Simulation summary

Task: estimate the revTPSS result for Sc2TaCo5B2 (space group P4/mbm).
Answer: total magnetization 0.00 μB per formula unit